Simulation summary

orthorhombic InMg₂BiN₄ (No. 31) was studied in r2SCAN, where its net magnetization equals 0.00 μB/atom.

Within r2SCAN, rhombohedral In₂Ni₇Ca₃ (No. 166) is found to have a bare Drude plasma energy of 2.99 eV, a lowest bare plasma energy over all polarisations of 2.43 eV, a lowest-energy plasmon of 8.77 eV, a −Re(ε)/Im(ε) at a wavelength of 633 nm of 0.44, a solar absorptance αs (opaque) of 39 % and a T_vis of a 10 nm film of 34 %.

Within r2SCAN+U, orthorhombic neodymium chromite (remark: 4f moments left out) is found to have a net magnetization of 0.00 μB/atom.

the rhombohedral CrZnF₆ (0001) surface (No. 148) (terminated by a half layer of Zn, with 3 F beneath) was studied in r2SCAN+U, where its out-of-plane displacement of outer zinc atoms (positive away from the slab centre) equals -2.04 Å.

The (10-11) surface of YNi3 (R-3m) was studied in r2SCAN, where its vacuum work function equals 3.13 eV.

I41/a CaWO4(101) on Fm-3m KI(100) was studied in r2SCAN+rVV10 with HSE06 band edges, where its hole barrier from CaWO₄ into KI equals -1.76 eV and its electron barrier from KI into CaWO₄ equals -0.888 eV.

Within r2SCAN, monoclinic TiMnNa₂S₄ (No. 10) is found to have a Drude plasma energy ħΩ_p of 1.11 eV, a Fermi velocity vF (rms) of 2.24 ×10⁵ m/s, a ρ·λ of 98.0 ×10⁻¹⁶ Ω m², a lowest free-carrier plasma energy of 0.46 eV, a maximum Drude plasma frequency of 1.48 eV and a best-axis ρλ of 56.7 ×10⁻¹⁶ Ω m².

Within r2SCAN+rVV10, the (1-10) surface of C12H10Eu2O16 (P-1) (ending in H over half a plane of O and H) is found to have a sphere-integrated magnetisation of the outermost europium atoms of 6.02 μB.

orthorhombic GaIn₂N₃ (No. 44) was studied in PBEsol, where its lowest optical-branch frequency at the BZ center (negative for an imaginary mode) equals 105.0 cm-1, its average lattice thermal conductivity at 300 K equals 67.62 W/(m K) and its lattice thermal conductivity (κxx + κyy + κzz)/3 at 300 K with one isotope per element equals 69.65 W/(m K).

orthorhombic RhHfAs (No. 62) was studied in r2SCAN, where its DOS at EF equals 0.060 per eV per atom.

Within HSE06, the complex formed by a Ba-on-Hf substitution and a Nb-on-Hf substitution in monoclinic hafnia (remark: the host may rearrange around Ba_Hf–Nb_Hf(+2); a lower state of Ba_Hf–Nb_Hf(+2) may be missing) is found to have a M_tot (q = +2) of 1 μB.

Within mBEEF, rhombohedral NbSeS (No. 160) (SL with (m, n) = (1, 1)) is found to have an average DOS within approximately ±0.4 eV of the Fermi level of 0.533 states/eV per atom.

hexagonal Cu₆ScY₂ (No. 191) was studied in r2SCAN, where its Vzz at the Y nucleus equals -2.16 ×10²¹ V/m², its EFG asymmetry parameter η at the Y site equals 0.00, its Vzz at the Sc nucleus equals -2.01 ×10²¹ V/m², its EFG asymmetry parameter η at the Sc site equals 0.00, its Sc quadrupolar coupling magnitude equals 10.7 MHz and its highest Sc NQR frequency equals 2.29 MHz.

Within LAK, Ni3Ga (Fm-3m) is found to have a ΔEf of -0.15 eV per atom.

orthorhombic Y(CO₃)(OH) was studied in r2SCAN, where its electron effective mass along c equals 3.8 m_0, its electron effective mass along the a axis equals 4.4 m_0 and its effective electron mass in the b direction equals 11 m_0.

Within r2SCAN+rVV10, P21/c MoO2(010) on R-3c Al2O3(0001) (remark: this method failed a lab check: work of separation) is found to have an ideal work of separation (W_sep) of 0.68 J/m2.